First-principles data

We ran vdW-DF3-opt1 on rhombohedral CsRbHBr (R3m) and found that its volume of the unit cell (hexagonal axes) is 420.0 Å³ and its number of atoms in the cell is 12.
We ran r2SCAN+rVV10 on Cs4AgAuBr2 (I4/mmm) and found that its volume of the unit cell (16 atoms) is 760.3 Å³.
When orthorhombic Ni<sub>2</sub>Zn (Pnma) is calculated with r2SCAN meta-GGA, the volume of the unit cell (Z = 4) is 134.0 Å³.
When orthorhombic AgSiAsTe (I2<sub>1</sub>2<sub>1</sub>2<sub>1</sub>) is calculated with r2SCAN+rVV10, the volume of the unit cell (Z = 4) is 409.9 Å³.
When trigonal CaZrCl<sub>6</sub> (P-31c) is calculated with r2SCAN+rVV10, the volume of the unit cell is 422.7 Å³ and the number of formula units Z is 2.
When GdScS3 (Pnma) is calculated with GGA-PBE, the volume of the unit cell (20 atoms) is 434.0 Å³.
When Nb2WVS8 (Pmm2) is calculated with rVV10, the volume of the unit cell (12 atoms) is 231.3 Å³ and the volume per atom is 19.27 Å³.
We ran PBE+D3(BJ) on BiSbSeTe2 (C2/m) and found that its volume of the unit cell (Z = 4) is 614.4 Å³ and its volume per atom is 30.72 Å³.